Crystal, Space group, Case, Functional, Remark, Result
Na2C2O4N8·3H2O, C2, -, HSE, -, "computed smallest direct band-gap energy Eg,dir 2.95 eV; computed fundamental gap including spin–orbit effects 2.91 eV"
cubic Y2O3, Ia-3, F incorporated on the O sublattice next to the O self-interstitial, HSE, the host may rearrange around F_O–O_i(+2), μ_spin(q = +2) 1 μ_B
Al1 Ga1 N2, P3m1, hole-type charge carriers, HSE06 + SOC, -, maximum power factor divided by relaxation time at room temperature 13 ×10¹⁰ W/(m K² s); maximum power factor divided by relaxation time at 600 K 40 ×10¹⁰ W/(m K² s); maximum power factor divided by relaxation time at 900 K 67 ×10¹⁰ W/(m K² s)
Ir1 Ta9, C2/m, -, r²SCAN, -, electronic density of states near the Fermi level (within about 0.2 eV) 0.880 states/eV per atom
Co1 Cr1 Pd2, P4/mmm, -, r²SCAN, -, softest optical mode frequency at q = 0 (negative if unstable) 140.4 cm^-1
Co1 O24 P6 V5, P1, -, r2SCAN+U, -, shortest P–O bond length 1.48 Å; shortest V–O bond length 1.83 Å; shortest Co–O bond length 1.98 Å
Al1 Lu1 O8 Ta2, P2/m, -, HSE, -, formation energy per atom -3.13 eV atom⁻¹
Sr2Rh6As5, I4/mmm, -, r²SCAN, -, CIELAB lightness L* 76; CIELAB a* 0.00; CIELAB b* 5; colour coordinate C* (CIELAB) 5
B1 O8 P1 Pb4, P21/c, "N incorporated on the O sublattice, 4e site (0.21, 0.72, 0.16)", HSE, -, (+3/+1) CTL above the VBM 0.97 eV; (+3/+1) CTL below the CBM 2.94 eV; (+1/0) CTL above the VBM 1.10 eV; (+1/0) CTL below the CBM 2.82 eV; (0/-1) CTL above the VBM 1.19 eV; (0/-1) CTL below the CBM 2.72 eV
Ge1 La2 Pt3, Pmm2, -, r2SCAN+rVV10, -, average volume per atom 22.3 Å^3/atom
Fe5 La2 Si4, Fmmm, -, HSE, -, computed VBM–CBM gap 0.00 eV
A-La2O3, -, Si incorporated on the La sublattice next to Sr incorporated on the La sublattice, HSE, -, (+1/0) CTL above the VBM 0.73 eV; (+1/0) CTL below the CBM 4.57 eV; (0/-2) CTL above the VBM 4.79 eV; (0/-2) CTL below the CBM 0.52 eV
Bi1 Fe2 Pd9, P4/mmm, -, SevenNet-l3i5 (machine-learned potential), -, average volume per atom 15.8 Å^3/atom
RbNa2NbO4, I-42m, -, LDA, doubtful, reciprocal of the direction-averaged inverse hole effective mass 3.638 m_0
C10H8Ag3ClN2O4S2, C2/c, -, r2SCAN+rVV10, -, Cl 3p electron count per atom (filled states) 1.4; DOS-weighted average of E − E_VBM over occupied Cl 3p states -9.14 eV
"silicon(001) with a Sc3Si5 overlayer, with In segregation", -, -, r2SCAN with HSE06 band edges, this method failed its lab check, electron injection barrier 0.07 eV; hole injection barrier 1.04 eV
Cl8 Na3 Sn1 Tl3, R-3m, -, r2SCAN+rVV10, -, Tl 6s electron count per atom (filled states) 1.9; DOS-weighted average of E − E_VBM over occupied Tl 6s states -3.79 eV; Tl 6p electron count per atom (filled states) 0.8; Sn 5s electron count per atom (filled states) 1.9; DOS-weighted average of E − E_VBM over occupied Sn 5s states -4.43 eV; Sn 5p electron count per atom (filled states) 1.3
Al3 As5 Ga2, R3m, -, r²SCAN, -, softest optical mode frequency at q = 0 (negative if unstable) 47.61 cm^-1
Cu1 Nb2 Zn1, P4/mmm, -, r²SCAN, -, average Bader volume of Nb 15.6 Å³; average Bader volume of Cu 14.8 Å³; average Bader volume of Zn 15.3 Å³
Ca1 Ga1 Ir1, Pnma, -, r²SCAN, -, electric field gradient Vzz at Ca -1.37 ×10²¹ V/m²; EFG asymmetry parameter η at the Ca site 0.70; Ca NQCC (absolute value) 1.35 MHz; max. NQR freq. (Ca) 0.275 MHz; electric field gradient Vzz at Ga 4.92 ×10²¹ V/m²; EFG asymmetry parameter η at the Ga site 0.47
Hf6C2N3, P-31m, dilute V solute, r²SCAN, -, solution energy of V 1.34 eV; dissolution energy of vanadium at saturation 1.48 eV; V solute misfit volume ΔV -6.1 Å³
Ca1 O11 P4, Cmce, Ca self-interstitial, r2SCAN with HSE06 band edges, further charges may be stable, (+2/0) CTL above the VBM 4.02 eV; (+2/0) CTL below the CBM 3.39 eV
C-type Dy2O3, -, "Pm incorporated on the Dy sublattice, 24d site (0.28, 0, 0.25)", r2SCAN with HSE06 band edges, -, number of unpaired non-4f electrons (q = 0) 0.00; number of unpaired non-4f electrons (q = -1) 1
Mg1 Pd2 Sc2 Zn2, C2/m, -, r²SCAN, -, formation energy per atom -0.61 eV atom⁻¹